## Cs2I4O11 (P2_1/c), sodium substituting for cesium, on the 4e position, fractional coordinates 0.12, 0.25, 0.06
r2SCAN with HSE06 band edges results
(0/2-) level relative to the valence band maximum: 2.94 eV
(0/2-) level's depth below the conduction band minimum: 1.39 eV

## Sc2O2S (P6_3/mmc), sulfur monovacancy
HSE06 results
remark: further charges may be stable
(2+/+) level relative to the valence band maximum: 1.80 eV
(2+/+) level's depth below the conduction band minimum: 1.39 eV
(+/0) level relative to the valence band maximum: 2.41 eV
(+/0) level's depth below the conduction band minimum: 0.77 eV